As measured, CdTe (F-43m) has a cohesive energy of 2.2 eV per atom and a formation enthalpy of -92.5 kJ/mol (single crystal, 298 K). As measured, CdTe (cubic, F-43m) has a density of 5.85 g/cm³. With r2SCAN+rVV10, we obtain for CdTe in Pbca, no. 61 an E_above_hull of 53 meV/atom, a cohesive energy of the solid of 2.38 eV per atom, a mass density of 5.70 g/cm3 and an energy of formation including the spin-orbit interaction of -0.456 eV per atom.